monoclinic MnLaSrN4 (P2_1/m)
functional: DFT (r2SCAN)
enthalpy of formation: -0.91 eV atom⁻¹